formula & symmetry & theory & n(O 2p) per atom summed over filled states & oxygen 2p band centre (filled states only, Fermi level at zero) [eV] \\
\hline
Ba3Pd2ScO9 & P-3m1 & r²SCAN & 5.0 & -2.14 \\